PdPtAg₁₀ in C2/m was studied in MACE-MPA-0 (machine-learned potential), where its shear modulus (VRH average) equals 32.60 GPa, its VRH-averaged elastic modulus E equals 87.87 GPa, its highest Gamma-point phonon wavenumber of the calculated cell equals 161.0 cm⁻¹, its formation energy referenced to the Cmmm phases of PdAg₅ and PtAg₅ equals -0.314 meV per atom, its ν_VRH equals 0.348 and its aggregate compressional wave velocity VP equals 3.575 km s⁻¹.
CaRh₃Sn₂ in P6/mmm was studied in PET-MAD-S 1.6 (machine-learned potential), where its shear modulus (VRH average) equals 62.96 GPa, its VRH-averaged elastic modulus E equals 159.4 GPa, its elastic stiffness constant C11 equals 164.3 GPa, its elastic stiffness constant C12 equals 51.75 GPa, its elastic stiffness constant C13 equals 93.03 GPa and its elastic stiffness constant C33 equals 274.9 GPa.